ReWSe₃Te in P3m1 by rev-vdW-DF2 -> magnetic moment 0.32 μB/formula unit
In$_2$OSc$_6$ in No. 225 by r2SCAN+rVV10 -> magnetic moment 3.8 μB/formula unit
Eu$_2$Se$_5$Y$_2$ in No. 63 by r²SCAN (remark: the magnetic order is undecided) -> magnetic moment 13.97 μB/formula unit
SnNb3Se3 in P63/m by r²SCAN -> magnetic moment 0.00 μB/formula unit
AsO$_5$V$_2$ in No. 12 by r²SCAN -> magnetic moment 2.2 μB/formula unit
CdEuP$_2$Zn in No. 156 by GGA-PBEsol (remark: another spin order may be lower) -> magnetic moment 7.00 μB/formula unit
ReV₂S₄Se₂ in P3m1 by rVV10 (remark: another spin order may be lower) -> magnetic moment 1.61 μB/formula unit
rock-salt NTm by r²SCAN (remark: 4f moments left out) -> magnetic moment 0.00 μB/formula unit
Ge$_6$Mn$_7$Zr$_4$ in No. 229 by r²SCAN -> magnetic moment 13.65 μB/formula unit
AgCrFeO$_5$ in No. 15 by r2SCAN+rVV10 -> magnetic moment 0.00 μB/formula unit
TiCrAl6 in P4/mmm by r²SCAN -> magnetic moment 2.34 μB/formula unit
SSi in No. 62 by r2SCAN+D4 -> magnetic moment 0.00 μB/formula unit
Cd$_2$Co in No. 70 by RPBE (remark: another spin order may be lower) -> magnetic moment 1.20 μB/formula unit
CrNaS$_4$Ti in No. 8 by r²SCAN -> magnetic moment 0.00 μB/formula unit
Cl$_5$Pu$_2$ in No. 15 by r2SCAN+rVV10 -> magnetic moment 11.00 μB/formula unit
CrCo2Ge in P4/mmm by AM05 -> magnetic moment 4.01 μB/formula unit
BaFO$_3$V in No. 62 by r2SCANh -> magnetic moment 0.00 μB/formula unit
Bi$_7$Sr in No. 221 by r²SCAN -> magnetic moment 0.00 μB/formula unit
Br$_2$N$_2$Se$_2$Zr$_3$ in No. 166 by r2SCAN+rVV10 -> magnetic moment 0.00 μB/formula unit
CIn$_2$Ti in No. 139 by r²SCAN -> magnetic moment 0.00 μB/formula unit
Cu$_2$Ga$_3$Th in No. 191 by r²SCAN -> magnetic moment 0.00 μB/formula unit
NiFe in Pm-3m by GGA-PBEsol -> magnetic moment 3.49 μB/formula unit
FeO$_{16}$SbTi$_6$ in No. 12 by r²SCAN -> magnetic moment 0.00 μB/formula unit
CaPbSr in No. 62 by HSE -> magnetic moment 0.00 μB/formula unit
AsLa$_5$Pb$_2$ in No. 55 by r2SCAN+rVV10 -> magnetic moment 0.00 μB/formula unit
Bi7Ir3O18 in Cm by r²SCAN -> magnetic moment 0.00 μB/formula unit
FeCo5Li2 in I4/mmm by LDA (remark: another spin order may be lower) -> magnetic moment 9.63 μB/formula unit
LaVMnB6 in Imm2 by r²SCAN -> magnetic moment 2.64 μB/formula unit
AsCaSc in No. 129 by r²SCAN -> magnetic moment 0.00 μB/formula unit
MnMoZr in No. 74 by r²SCAN -> magnetic moment 0.00 μB/formula unit
Cd$_2$NiO$_6$Pa in No. 12 by r2SCAN+U -> magnetic moment 1.0 μB/formula unit
Cl$_2$MnO$_8$ in No. 148 by r2SCAN+U -> magnetic moment 0.00 μB/formula unit